Simulation summary

Crystal; Space group; Case; Method; Remark; Result
cubic MgPt12B4; Im-3; -; r2SCAN; -; "volume-normalised absorption cross-section of a small spherical particle in water over 400–700 nm 15 μm²/μm³; volume-normalised absorption cross-section of a small spherical particle in water over 700–1350 nm 3.5 μm²/μm³"
tetragonal VSeI; I-4m2; -; HSE06; -; calculated Eg 1.48 eV
Ba4Ta2O9; P-3c1; -; r2SCAN; -; energy spacing of the two uppermost valence bands 0.00 eV
tetragonal Pt5Pd; P4/mmm; -; BLYP; -; enthalpy of formation -0.01 eV per atom
monoclinic Au5InSb2; P21/m; 121Sb Mössbauer parameters; r2SCAN; -; "isomer shift (IS) at the Sb site relative to InSb -2.29 mm/s; signed quadrupole coupling constant (QCC) of Sb -4.32 mm/s; antimony electric field gradient (Vzz) 9.86 ×10²¹ V/m²; antimony electric field gradient (EFG) asymmetry parameter 0.12"
Sr2CuH6; P-3m1; -; r2SCAN; -; lowest optical phonon frequency at Γ (imaginary shown as negative) 129.1 cm^-1
MgSnAsP; Cc; at 600 K; r²SCAN+rVV10; -; "phonon thermal conductivity (κph) 5.9 W/(m K); lattice thermal conductivity without isotope scattering 5.9 W/(m K); phonon thermal conductivity κph in grains of size 100 nm 3.1 W/(m K); phonon thermal diffusivity 3.8 mm²/s; ρc_v 1.55 MJ/(m³ K); specific-heat-weighted anharmonic phonon linewidth in percent of frequency 2.2"
tetragonal La2InSb4; P-4m2; -; r²SCAN+rVV10; -; "La 5d partial density of states at the Fermi level per eV per La atom 0.36; La 4f partial density of states at the Fermi level per eV per La atom 0.059; In 5s partial density of states at the Fermi level per eV per In atom 0.12; In 5p partial density of states at the Fermi level per eV per In atom 0.070; Sb 5s partial density of states at the Fermi level per eV per Sb atom 0.019; Sb 5p partial density of states at the Fermi level per eV per Sb atom 0.15"
tetragonal Rh2IrInB; P4/mmm; -; r2SCAN; -; "Rh 4d orbital occupancy per atom 8.3; Rh 4d-band center vs. EF (occupied states) -2.75 eV; Ir 5d orbital occupancy per atom 8.0; Ir 5d-band center vs. EF (occupied states) -3.03 eV; In 5s orbital occupancy per atom 1.1; In 5s-band center vs. EF (occupied states) -6.56 eV"
rhombohedral HgZnSeS; R3m; -; r²SCAN with spin–orbit coupling; The undoped crystal's own electrons and holes change the coefficient by 10 μV/K or more up to 10¹⁸ per cm³ at 600 K and up to 10¹⁹ at 900 K, and the second set's often at heavier doping and lower temperature too. Those values hang on the gap, and on giving electrons and holes the same relaxation time. r2SCAN usually makes a gap too narrow. HSE06 gives these bands a gap of 1.18 eV; "σa/τ (undoped, 600 K) 0.011 ×10¹⁸ per Ω m s; σa/τ (undoped, 900 K) 0.15 ×10¹⁸ per Ω m s; σc/τ (undoped, 600 K) 0.011 ×10¹⁸ per Ω m s; σc/τ (undoped, 900 K) 0.14 ×10¹⁸ per Ω m s"
monoclinic Tl2PdI2Br4; C2/m; -; HSE06; -; calculated Eg 0.72 eV
trigonal RbAlW2O8; P-3m1; -; r2SCAN; -; "rubidium electric field gradient (Vzz) -3.66 ×10²¹ V/m²; rubidium electric field gradient (EFG) asymmetry parameter 0.00; magnitude of the Rb quadrupole coupling constant 11.8 MHz; highest nuclear quadrupole resonance frequency of rubidium 5.91 MHz; aluminum electric field gradient (Vzz) -0.048 ×10²¹ V/m²; aluminum electric field gradient (EFG) asymmetry parameter 0.00"